Calculated properties

compound	space group	system	method	remark	result
SrLaAgSe$_3$	P2$_1$/m	-	r²SCAN+rVV10	-	hole mass (along b) 0.29 m_e; hole mass (along a) 1.6 m_e; hole mass (normal to the ab plane) 4.7 m_e
C$_{15}$H$_{12}$N$_2$O	P2$_1$	-	r²SCAN+rVV10	-	energy of formation -0.05 eV per atom
monoclinic GaAlO$_3$	C2/m	-	r²SCAN	-	electron Frohlich coupling 1.48; electron polaron binding 129 meV; electron polaron mass 0.46 m_e; hole Frohlich coupling 5.06; hole polaron binding 467 meV; mean longitudinal polar phonon 85 meV
SrRh$_2$As$_2$	I4/mmm	-	r²SCAN	-	resistivity times mean free path along worst axis 17.0 ×10⁻¹⁶ Ω m²
tetragonal Sn(101) on a B2 HoMg(110) substrate	-	-	r²SCAN+rVV10	-	work of separation 2.11 J/m²; shortest distance across 2.89 Å; contact potential 0.33 eV
NbCr$_2$Pt$_8$	Immm	-	r²SCAN	-	quadrupole coupling size (Cr) 3.27 MHz; highest NQR line (Cr) 1.85 MHz
Hf2Ni3Si4	Cmce	-	r²SCAN	-	interband ε2 (0.5 eV) 46; interband ε2 (0.75 eV) 35; interband ε2 (1 eV) 31; interband ε2 (1.25 eV) 29; interband ε2 (1.5 eV) 27; interband ε2 (2 eV) 18
Ba(BrO3)2	C2/c	at 300 K	r²SCAN	-	frequency below which heat is carried (50%) 36 cm-1; frequency below which heat is carried (90%) 114 cm-1
La$_2$RhAgGa	P2$_1$/m	-	r²SCAN	-	states at the Fermi level 0.76 per eV per atom
FeP$_2$O$_7$	P2$_1$/m	-	HSE	-	calculated band gap 0.00 eV
SrMoS$_4$	I4$_1$/amd	+4.5% equibiaxial strain in (001)	PET-OMat-S+D3(BJ) (machine-learned potential)	-	energy relative to the unstrained cell 17.80 meV/atom; mean in-plane stress, positive in tension 1.946 GPa
AgInSe$_2$O$_8$	C2/m	-	GGA-PBEsol	-	lowest optical phonon at the zone centre (negative if imaginary) 36.82 cm⁻¹
Si$_2$SeS$_3$	Cm	-	r²SCAN+rVV10	-	bulk over shear modulus 2.22; longitudinal sound speed 3.20 km/s; transverse sound speed 1.70 km/s; mean sound speed 1.89 km/s; Debye temperature 192 K; minimum lattice thermal conductivity 0.42 W/(m K)
a-(In$_2$O$_3$)$_{0.282}$(SnO$_2$)$_{0.372}$(ZnO)$_{0.269}$(WO$_3$)$_{0.077}$	-	-	r²SCAN+rVV10	a learned potential made the glass	density 6.664 g/cm³; Young's modulus 99.674 GPa; mean coordination of the cations 5.395; mean bond length 2.084 Å; formation energy -1.781 eV/atom
Y$_3$Ni$_7$P$_4$	C2/m	-	r²SCAN	-	bulk modulus 149 GPa
MnGa$_2$AlSe$_6$	C2/c	-	r²SCAN	-	energy of formation -0.71 eV per atom
BaSr2Bi2	P-3m1	-	r²SCAN shifted to the HSE06 gap + SOC	-	refractive index at 589 nm (across c) 3.38; refractive index at 589 nm (along c) 3.98
In$_2$Ga$_3$As$_4$Sb	R3m	+2% equibiaxial strain in (0001)	SG4	-	energy relative to the unstrained cell 7.177 meV/atom; mean in-plane stress, positive in tension 2.211 GPa
Am$_3$TaO$_6$	P2$_1$/c	-	r²SCAN	-	energy of formation -3.15 eV per atom
Hf$_3$ZrN	Immm	-	r²SCAN	-	field gradient Vzz (Zr) 4.69 ×10²¹ V/m²; field gradient's asymmetry (Zr) 0.13; quadrupole coupling size (Zr) 20.0 MHz; highest NQR line (Zr) 5.97 MHz; field gradient Vzz (N) -0.33 ×10²¹ V/m²; field gradient's asymmetry (N) 0.65
La2Pt5Ga3	Ibam	-	r²SCAN	-	wavelength (dip in reflectance) 520 nm; reflectance (dip in reflectance) 43 %
LiBaGaAl$_2$N$_4$	P4$_2$/m	-	TASK	-	calculated excess of the least direct gap over the band gap in TASK 0.05 eV
a-Ge$_{13}$Sb$_9$Te$_{78}$ (at.%)	-	-	r²SCAN with HSE06's shift	a learned potential made the glass	refractive index at 1550 nm 4.895
CdP2	I4122	-	r²SCAN	-	bulk over shear modulus 1.85; longitudinal sound speed 4.60 km/s; transverse sound speed 2.58 km/s; mean sound speed 2.87 km/s; Debye temperature 303 K; minimum lattice thermal conductivity 0.68 W/(m K)
CoCr2TiO6	R3	-	r²SCAN+U	-	net moment 0.30 μB per atom
ScZr$_3$C$_4$	P2/c	-	r²SCAN	-	unscreened plasma energy of free electrons 4.85 eV; least unscreened plasma energy over polarisations 4.78 eV; lowest plasmon 14.46 eV; plasmonic quality −ε1/ε2 at 633 nm 0.16; sunlight absorbed by an opaque piece 45 %; daylight through a 10 nm film 38 %
lithium tellurite	C2/c	-	r²SCAN+rVV10	-	mean phonon frequency (Li) 431 cm-1; mean phonon frequency (Te) 181 cm-1; mean phonon frequency (O) 421 cm-1
open-framework silicon (Si24)	-	temp. 300 K	r²SCAN	-	frequency below which heat is carried in 100 nm grains (50%) 148 cm-1; frequency below which heat is carried in 100 nm grains (90%) 275 cm-1
Ru2Ge3	P-4c2	electrons	HSE06 + SOC	-	highest power factor over relaxation time (300 K) 20 ×10¹⁰ W/(m K² s); highest power factor over relaxation time (600 K) 41 ×10¹⁰ W/(m K² s); highest power factor over relaxation time (900 K) 57 ×10¹⁰ W/(m K² s)
WCr$_5$	Cmmm	-	r²SCAN	-	net moment 0.02 μB per atom
Y$_{12}$Cu$_5$In	Immm	-	r²SCAN	-	interband ε2 (3 eV) 8.3; interband ε2 (5 eV) 5.4
Tutton salt Tl$_2$Co(SeO$_4$)$_2$·6H$_2$O	-	-	r²SCAN+U shifted to the HSE06 gap	-	onset of direct absorption at 1 per μm 5.26 eV; calculated onset above band gap 0.53 eV; onset of direct absorption at 10 per μm 5.79 eV; direct absorption at 589 nm 0.00 per μm; efficiency of an ideal solar cell 0.5 μm thick by direct absorption 0.0 %